## layered perovskite ZnK2F4
r2SCAN meta-GGA results
volume of the unit cell: 213.6 Å³
number of formula units Z: 2

## GaCu3Zr2 (space group Fmmm, no. 69)
r2SCAN meta-GGA results
unit cell volume (48 atoms): 758.0 Å³

## L12 TiIr3 (space group Pm-3m)
DFT (PBEsol) results
cell volume V (4 atoms): 56.32 Å³

## Ti15PdLa16Tl16O64 (space group P4mm, no. 99)
r2SCAN+U+rVV10 results
volume of the conventional unit cell: 1668 Å³
number of atoms in the cell: 112

## AlZn2LaGe (space group Imm2, no. 44)
PBEsol+D3(BJ) results
cell volume V: 183.0 Å³
number of atoms in the cell: 10
volume per atom: 18.30 Å³

## C14 Os2Tb
r2SCAN meta-GGA results
volume of the conventional unit cell (Z = 4): 214.8 Å³

## SnIn3Ba2 (space group Pmm2, no. 25)
r2SCAN meta-GGA results
cell volume V (Z = 1): 215.1 Å³

## SnGeSb4Te8 (space group C2/m)
rev-vdW-DF2 results
conventional cell volume (28 atoms): 891.9 Å³
volume per atom: 31.85 Å³

## Sb (space group R-3m, no. 166)
rev-vdW-DF2 results
unit cell volume (hexagonal axes, 12 atoms): 391.4 Å³
volume per atom: 32.62 Å³

## In2AuBaGe (space group I4mm, no. 107)
HSE06 hybrid DFT results
conventional cell volume: 259.7 Å³
number of atoms in the cell: 10
volume per atom: 25.97 Å³

## rhombohedral Sb2Te3 (space group R-3m, no. 166)
r2SCAN+D3 results
unit cell volume (hexagonal axes): 491.4 Å³
number of atoms in the cell: 15

## Ca3Ge2P4 (space group P21/c)
r2SCAN meta-GGA results
unit cell volume: 816.1 Å³
number of formula units Z: 4

## TiGe (space group Cmcm, no. 63)
HSE06 hybrid DFT results
unit cell volume (Z = 4): 126.2 Å³
volume per atom: 15.77 Å³

## Pt4VSi5 (space group P3m1, no. 156)
r2SCAN meta-GGA results
unit-cell volume (10 atoms): 161.1 Å³
volume per atom: 16.11 Å³

## NiFe2O4 (space group P4122)
HSE06 hybrid DFT results
volume of the conventional unit cell (28 atoms): 289.5 Å³
volume per atom: 10.34 Å³

## NiCoSi2 (space group P2_1, no. 4)
SevenNet-0 (machine-learned potential) results
unit cell volume: 89.21 Å³
number of formula units Z: 2

## HfMn4As2 (space group P42/mnm)
MACE-MPA-0 (machine-learned potential) results
unit cell volume (Z = 2): 189.8 Å³

## Zn2MgSrH4F4 (space group Cmmm, no. 65)
r2SCAN meta-GGA results
unit cell volume: 287.2 Å³
number of atoms in the cell: 24

## ZnSiO3 (space group Pnma, no. 62)
r2SCAN meta-GGA results
cell volume V: 165.6 Å³
number of formula units Z: 4
volume per atom: 8.280 Å³

## Li3As (space group Fm-3m, no. 225)
HSE06 hybrid DFT results
unit cell volume: 225.1 Å³
number of atoms in the cell: 16

## Sn4RuLi (space group I4/mcm, no. 140)
rev-vdW-DF2 results
unit cell volume: 499.7 Å³
number of formula units Z: 4

## Cu2Rb2O3 (space group Ima2, no. 46)
r2SCAN+U results
cell volume V (Z = 4): 618.2 Å³

## Hf2Fe2Ca3SiO12 (space group I4_1/acd, no. 142)
r2SCAN+U results
unit cell volume: 1997 Å³
number of formula units Z: 8

## FeCsI3 (space group P6_3/mmc, no. 194)
r2SCAN+rVV10 results
conventional cell volume (10 atoms): 379.3 Å³
volume per atom: 37.93 Å³

## hcp Pt
MS2 results
unit cell volume: 29.97 Å³
number of atoms in the cell: 2

## Na3SbTe3 (space group P2_13, no. 198)
r2SCAN meta-GGA results
unit cell volume: 896.6 Å³
number of atoms in the cell: 28

## Pb6O (space group P-31c)
MACE-MPA-0 (machine-learned potential) results
unit cell volume: 388.9 Å³
number of formula units Z: 2

## Be2KF5 (space group C2, no. 5)
r2SCAN meta-GGA results
volume of the conventional unit cell (Z = 2): 205.4 Å³

## ordered In0.25Ga0.75P0.75As0.25 (space group P1, no. 1)
revTPSS results
unit cell volume: 177.8 Å³
number of atoms in the cell: 8

## ordered CuInTe0.5S1.5 (space group C2, no. 5)
PET-OMAD-S (machine-learned potential) results
unit-cell volume: 363.4 Å³
number of atoms in the cell: 16

## ZnK2O2 (space group Ibam, no. 72)
DFT (PBE) results
cell volume V (20 atoms): 351.0 Å³

## ScVGe (space group I4/mmm)
r2SCAN+rVV10 results
volume of the conventional unit cell (12 atoms): 210.6 Å³
volume per atom: 17.55 Å³